Simulation summary

According to PBEsol, Ag2InGaS4 in C2/m has a unit cell volume of 347.8 Å³ and a number of formula units Z of 2.
According to r2SCAN, FeGe3Mn2 in Cmmm has a unit cell volume (12 atoms) of 178.5 Å³.
According to r2SCAN, GaAlO3 in Pna21 has a unit cell volume (Z = 4) of 176.0 Å³.
At the SevenNet-l3i5+D3(BJ) (machine-learned potential) level, AgO5Se2 in C2/c shows a unit cell volume of 503.5 Å³, a number of formula units Z of 4 and a volume per atom of 15.73 Å³.
According to HSE12s, InLaY2 in P4/mmm has a unit cell volume of 127.5 Å³, a number of atoms in the cell of 4 and a volume per atom of 31.87 Å³.
At the r2SCAN level, Na2NiSe2 in C2/m shows a unit cell volume of 448.2 Å³ and a number of atoms in the cell of 20.
At the TM level, In2OSr6 in Fm-3m shows a unit cell volume (Z = 4) of 1195 Å³ and a volume per atom of 33.19 Å³.
According to SOGGA, PtTiZn in P4mm has a unit cell volume (Z = 2) of 86.77 Å³.